Calculated properties

Zr2CoAs2 (P63/mmc) was studied in DFT (r2SCAN), where its occupation n_4p per As atom equals 3.8 and its occupied As 4p band center relative to the Fermi level equals -4.35 eV.

Tb2Se3 (Pnma) was studied in DFT (r2SCAN), where its electron effective mass me* along the b direction equals 0.35 m_e, its effective mass of electrons along the crystallographic c axis equals 0.45 m_e and its effective electron mass in the a direction equals 0.52 m_e.

PbBr2(100) with a LiGa(100) overlayer was studied in r2SCAN+rVV10, where its shortest interfacial contact distance equals 2.46 Å and its potential step due to the interface dipole equals -1.04 eV.

Within DFT (r2SCAN), a randomly substituted solid solution of Ta0.722Nb0.278Ge2 (P6222) is found to have an average nearest-neighbor distance d(Ta–Ge) of 2.79 Å and an average nearest-neighbor distance d(Nb–Ge) of 2.79 Å.

Within DFT (r2SCAN), ordered InAs0.375Sb0.625 (C222) (-0.8% uniaxial strain along [100]) is found to have a calculated electronic band gap of 0.00 eV.

InCrSe3 (Pnma) (at 300 K) was studied in r2SCAN+rVV10, where its lattice thermal conductivity (κl) along [100] equals 3.1 W/(m·K), its lattice contribution to the b-axis thermal conductivity equals 12 W/(m·K) and its lattice thermal conductivity along the c axis equals 2.9 W/(m·K).

ZnZr4S8 (R-3m) was studied in DFT (r2SCAN), where its C11 equals 133 GPa, its C12 equals 39.3 GPa, its C13 equals 14.8 GPa, its C33 equals 55.6 GPa, its C44 equals 12.1 GPa and its C14 equals 1.0 GPa.

Within DFT (PBEsol), KSr2O6I (R-3) (-0.75% biaxial strain in the (11-20) plane) is found to have a lowest ω_opt(Γ) (< 0 if imaginary) of 94.29 cm-1, a one-third of the trace of the high-frequency dielectric tensor of 3.338 and an orientationally averaged refractive index in the long-wavelength limit of 1.827.

Within hybrid DFT (HSE06), Rb3ZnF6 (P-1) is found to have a volume of 18.8 A^3/atom.

SrMgRhCu (R3m) was studied in DFT (r2SCAN), where its plasma energy equals 4.42 eV, its rms electron group velocity at EF equals 5.89 ×10⁵ m/s, its resistivity–mean free path product (ρλ) equals 15.2 ×10⁻¹⁶ Ω m², its lowest free-carrier plasma energy equals 3.28 eV, its largest intraband plasma frequency equals 4.90 eV and its ρλ product along the best axis equals 12.4 ×10⁻¹⁶ Ω m².

Cu2ZnSnSe2S2 (Fmm2) was studied in DFT (r2SCAN), where its Zn quadrupolar coupling constant CQ (absolute value) equals 2.85 MHz, its highest NQR transition frequency for Zn equals 0.810 MHz, its zz component of the Sn electric-field-gradient tensor in its principal axis system equals -2.66 ×10²¹ V/m², its asymmetry parameter η of the Sn EFG tensor equals 0.08, its zz component of the Se electric-field-gradient tensor in its principal axis system equals 26.7 ×10²¹ V/m² and its asymmetry parameter η of the Se EFG tensor equals 0.54.

Within r2SCAN+rVV10, BiOI(001) with a Ti2C(100) overlayer (remark: this method failed a lab check: work of separation) is found to have an ideal work of separation (W_sep) of 0.635 J/m².

Within DFT (PBEsol), ZrRuZn2 (P4/mmm) is found to have a near-Fermi-level density of states (DOS, window half-width ≈ 0.2 eV) of 0.581 states/eV per atom, an average Fermi velocity of 4.841 10⁵ m/s, a GH of 41.26 GPa, a Young's modulus (Voigt–Reuss–Hill average) of 113.5 GPa, a single-crystal elastic constant C11 of 198.4 GPa and a single-crystal elastic constant C12 of 177.0 GPa.

Within DFT (r2SCAN), FeCoSi (F-43m) is found to have a bulk modulus B0 of 184 GPa.

NH4In(C2O4)2·2H2O (P6222) was studied in r2SCAN+rVV10 and r2SCAN, where its k²_max (thickness-shear mode) equals 0.1 %, its highest e31,f under substrate clamping equals 0.04 C/m² and its (e31,f²/ε)_max equals 0.04 GPa.

Within DFT (r2SCAN), Ca5Si2As6 (Pbam) is found to have an electron effective mass for density of states calculations of 0.30 m_e, a conduction-band effective DOS at room temperature of 4.1e+18 cm^-3, an energy separation to the next conduction band of 0.18 eV, a hole effective mass mp* of 0.46 m_e, a hole density-of-states effective mass of 1.9 m_e and an effective density of states for holes at room temperature of 6.4e+19 cm^-3.

NiRuPt2 (Pmmm) was studied in r2SCAN + SOC, where its MAE/V equals 1.74 MJ/m³ and its E_MAE equals 0.30 meV per magnetic atom.

ZnAl2Se4 (I-4) was studied in DFT (r2SCAN), where its clamped-ion permittivity ε∞ computed with the r2SCAN functional equals 5.70.

Within r2SCAN+rVV10, Sn4H8N2S2 (C2/c) is found to have a hole conductivity effective mass (directional harmonic mean) of 2.451 m_e.

Within r2SCAN+rVV10 and r2SCAN, Sb6O5F8 (P1) (remark: signs depend on the cell's orientation) is found to have an e21 coefficient of 0.00 C/m², an e22 coefficient of -0.26 C/m², an e23 coefficient of -0.10 C/m², an e24 coefficient of -0.24 C/m², an e25 coefficient of -0.08 C/m² and an e26 coefficient of -0.20 C/m².

Gd2Mo3O12 (C2/c) was studied in DFT (r2SCAN), where its effective density of states for holes at room temperature equals 1.1e+21 cm^-3, its valence-band separation Ev1 − Ev2 within the VBM spin channel equals 0.00 eV and its ΔE to VB top of opposite spin equals 0.02 eV.

Ni2FeSe4 (C2/m) was studied in DFT (r2SCAN), where its one-dimensional rms displacement of Ni atoms at 298 K equals 0.090 Å, its one-dimensional rms displacement of Fe atoms at 298 K equals 0.107 Å and its one-dimensional rms displacement of Se atoms at 298 K equals 0.092 Å.

Within r2SCAN with HSE06 band edges, the point defect Zn(Sn) in chalcopyrite ZnSnP2 (remark: further charges may be stable) is found to have a double acceptor level (2-/-) above Ev of 0.22 eV and a double acceptor level (2-/-) below Ec of 1.45 eV.

Within DFT (r2SCAN), Rh2IrTe6 (C2/m) is found to have a DOS(EF) (with SOC) of 0.17 per eV per atom.